First-principles data

trigonal Li$_2$HfN$_2$ [P-3m1] by r²SCAN => quadrupole coupling size (Hf) 488 MHz, highest NQR line (Hf) 105 MHz, field gradient Vzz (N) 0.35 ×10²¹ V/m², field gradient's asymmetry (N) 0.00, quadrupole coupling size (N) 0.174 MHz, highest NQR line (N) 0.130 MHz
HfNiAl4 [Cmcm] by r²SCAN => quadrupole coupling size (Ni) 9.94 MHz, highest NQR line (Ni) 5.58 MHz
tetragonal Mn$_2$CoInC [P4/mmm] by r²SCAN => quadrupole coupling size (Co) 88.8 MHz, highest NQR line (Co) 19.0 MHz, field gradient Vzz (In) -1.75 ×10²¹ V/m², field gradient's asymmetry (In) 0.00, quadrupole coupling size (In) 32.6 MHz, highest NQR line (In) 5.43 MHz
monoclinic ordered CuGaTe$_{0.5}$S$_{1.5}$ [C2] by r²SCAN => quadrupole coupling size (Ga) 3.24 MHz, highest NQR line (Ga) 1.63 MHz, field gradient Vzz (Te) -29.4 ×10²¹ V/m², field gradient's asymmetry (Te) 0.69
tetragonal HfTaAl$_2$ [P4/mmm] by r²SCAN => quadrupole coupling size (Ta) 1076 MHz, highest NQR line (Ta) 231 MHz, field gradient Vzz (Al) -2.68 ×10²¹ V/m², field gradient's asymmetry (Al) 0.04, quadrupole coupling size (Al) 9.49 MHz, highest NQR line (Al) 2.84 MHz
hexagonal SrMgSi [P6$_3$/mmc] by r²SCAN => quadrupole coupling size (Mg) 18.0 MHz, highest NQR line (Mg) 5.39 MHz, field gradient Vzz (Si) 0.90 ×10²¹ V/m², field gradient's asymmetry (Si) 0.00
tetragonal BiMg$_{30}$MnO$_{32}$ [P4/mmm] by r2SCAN+U => quadrupole coupling size (Mn) 16.8 MHz, highest NQR line (Mn) 5.03 MHz
SrCa2Pd3Pt6 [R-3m] by r²SCAN => quadrupole coupling size (Ca) 0.278 MHz, highest NQR line (Ca) 0.060 MHz